DFT results

When Rh2Ni in #71 is calculated with PET-OMAD-S (machine-learned potential), the conventional cell volume is 75.15 Å³, the number of atoms in the cell is 6 and the volume per atom is 12.52 Å³.
When RbAlF4 in Pmmn is calculated with r2SCAN, the conventional cell volume (Z = 4) is 327.1 Å³.